4H diamond (carbon) | PBEsol | density 3.543 g/cm³ | mean distance to the nearest neighbour 1.537 Å | lattice constant a 2.507 Å | lattice constant c 8.271 Å | mean distance from the C site to its 4 nearest neighbours 1.541 Å [lab value: C (phase not stated): density = 3.52 g/cm³ (denser of two forms listed)]
gamma-titanium aluminide (space group P4/mmm) | PBEsol | elastic Debye temperature 567.5 K